With phonons alone in PBEsol, at 300 K, we obtain for Al2Cd2La [I4/mmm, No. 139] a 300 K mean free path of conduction electrons of 8.5 nm. With phonons alone in PBEsol, at 300 K, we obtain for SnYGe [Cmcm, No. 63] a 300 K mean free path of conduction electrons of 9.0 nm. With phonons alone in PBEsol, at 300 K, we obtain for CoScC2 [P4/nmm, No. 129] a 300 K mean free path of conduction electrons of 25.5 nm. With phonons alone in r2SCAN, at 300 K, we obtain for Pt3IrSr4P4 [R3, No. 146] a 300 K mean free path of conduction electrons of 1.4 nm.